crystal, symmetry, theory, result
InAlGa2P3As, "Pm, no. 6", PET-OMat-S (machine-learned potential), unit cell volume (8 atoms) 183.1 Å³; volume per atom 22.89 Å³
BaZn, "Cmcm, no. 63", DFT-PBEsol, unit cell volume (8 atoms) 262.8 Å³; volume per atom 32.85 Å³
K4Ag(CO3)2F2, "Cmce, no. 64", DFT-r2SCAN, unit cell volume (60 atoms) 934.8 Å³
PdPt5Cu4, "P2/m, no. 10", DFT-PBEsol, unit cell volume (10 atoms) 136.9 Å³
Pd3Au3InSb, "Pm, no. 6", MACE-MPA-0 (machine-learned potential), unit cell volume 143.9 Å³; number of formula units Z 1
Li2CaPbCl6, "R3, no. 146", DFT-HSE06, "unit cell volume (hexagonal axes, Z = 3) 738.0 Å³; volume per atom 24.60 Å³"
Rb6Hg3PbSn2, "Cmcm, no. 63", r2SCAN+rVV10, unit cell volume 1864 Å³; number of atoms in the cell 48; volume per atom 38.83 Å³
KZnFeF6, "Imma, no. 74", r2SCAN+U, unit cell volume 553.7 Å³; number of formula units Z 4
silver aluminium diselenide (AgAlSe2), "R3m, no. 160", SevenNet-0 (machine-learned potential), unit cell volume (hexagonal axes) 310.9 Å³; number of formula units Z 3
CSi5, "I-4m2, no. 119", GFN1-xTB (tight binding), unit cell volume (12 atoms) 214.3 Å³
Cd2SeTe, "P-4m2, no. 115", DFT-PBEsol, unit cell volume (4 atoms) 124.6 Å³
V2CuC, "R-3m, no. 166", r2SCAN+SOC, "unit cell volume (hexagonal axes, Z = 3) 135.9 Å³; volume per atom 11.33 Å³"
Ce3HfO8, "C2/m, no. 12", DFT-r2SCAN, unit cell volume 305.3 Å³; number of atoms in the cell 24; volume per atom 12.72 Å³
SnSiO4, "C2221, no. 20", SevenNet-0 (machine-learned potential), unit cell volume 427.1 Å³; number of formula units Z 4; volume per atom 17.79 Å³
MgCdS2, "P-4m2, no. 115", PET-OMat-S+D3(BJ) (machine-learned potential), unit cell volume 94.66 Å³; number of formula units Z 1; volume per atom 23.66 Å³
LiSr2Fe2N3, "C2/c, no. 15", DFT-r2SCAN, unit cell volume (32 atoms) 489.0 Å³; volume per atom 15.28 Å³
ScWB2, Amm2, DFT (LDA), unit cell volume (8 atoms) 87.39 Å³
half-Heusler MnCoSb, "F-43m, no. 216", DFT-r2SCAN, unit cell volume (Z = 4) 200.0 Å³; volume per atom 16.67 Å³
tetragonal bismuth(III) oxyiodide, "P4/nmm, no. 129", r2SCAN+rVV10, unit cell volume 147.2 Å³; number of formula units Z 2
ScCoAl, "Cmcm, no. 63", DFT-PBE, unit cell volume 369.1 Å³; number of atoms in the cell 24; volume per atom 15.38 Å³
tin(IV) oxide (SnO2), "Fd-3m, no. 227", SevenNet-l3i5 (machine-learned potential), unit cell volume (48 atoms) 739.1 Å³
Mg3Zn2Se5, "R-3m, no. 166", MACE-MPA-0 (machine-learned potential), unit cell volume (hexagonal axes) 606.1 Å³; number of formula units Z 3
kieserite-type FeSO4·H2O, -, optB86b-vdW, unit cell volume (36 atoms) 362.9 Å³
Pb4CdSe3Te2, "C2/m, no. 12", DFT-HSE06, unit cell volume 598.8 Å³; number of atoms in the cell 20; volume per atom 29.94 Å³